BiGaPd2Zr2 (I-42d)
functional: DFT (r2SCAN)
nearest neighbours (Zr–Pd): 2.64 Å
nearest neighbours (Pd–Ga): 2.69 Å
nearest neighbours (Pd–Bi): 2.79 Å

FeB-type HfSi (Pnma), +1.5% biaxial strain in the (100) plane
functional: DFT (r2SCAN)
lowest optical phonon at the zone centre (negative if imaginary): 104.8 cm⁻¹

Cs3KO8Ru2 (P-3m1)
functional: r2SCAN shifted to the HSE06 gap
refractive index at 589 nm (across c): 1.90
refractive index at 589 nm (along c): 1.95

AgAlCdTe3 (Cm), point defect Fe_Al
functional: r2SCAN+rVV10 with HSE06 band edges
zero phonon line (electron capture at charge 0): 0.84 eV
relaxation energy (electron capture at charge 0): 0.12 eV
emission peak if radiative (electron capture at charge 0): 0.73 eV
emission width at 300 K (electron capture at charge 0): 0.18 eV

SrEuI2F2 (P4mm)
functional: r2SCAN+rVV10
energy above hull: 0.0 meV/atom
cohesive energy: 4.63 eV/atom
density: 5.64 g/cm³
formation energy with spin-orbit coupling: -3.110 eV/atom

Tl3Lu on amorphous ZrO2
functional: r2SCAN with HSE06 band edges
remark: a learned potential made the glass; doubtful
hole barrier: 4.29 eV

Ir3V2Zn (P4/mmm)
functional: PET-MAD-S 1.6 (machine-learned potential)
volume: 13.7 Å³ per atom

AgO2Y (P63/mmc)
functional: DFT (r2SCAN)
energy above hull: 0.0 meV/atom
cohesive energy: 5.65 eV/atom
density: 5.76 g/cm³